[r²SCAN] CdTcO3 [Pnma]: volume of the unit cell = 228.6 Å³, number of formula units Z = 4
[r²SCAN] Ag2CdSnTe4 [I-4]: volume of the unit cell (Z = 2) = 543.4 Å³
[WC] cesium dibromoiodide [P63/mmc]: volume of the unit cell = 465.6 Å³, number of atoms in the cell = 8
[r²SCAN] LuMn4Al8 [I4/mmm]: volume of the unit cell (26 atoms) = 395.5 Å³, volume per atom = 15.21 Å³
[rVV10] Sb2AsSe2 [C2/m]: volume of the unit cell (20 atoms) = 557.5 Å³
[r2SCAN+D3(BJ)] Bi5SbS3Te6 [Cm]: volume of the unit cell = 959.5 Å³, number of formula units Z = 2
[SevenNet-0 (machine-learned potential)] tetragonal perovskite strontium hafnate: volume of the unit cell = 278.5 Å³, number of formula units Z = 4
[r²SCAN] TaCo4Ga3 [P4/mmm]: volume of the unit cell = 99.36 Å³, number of atoms in the cell = 8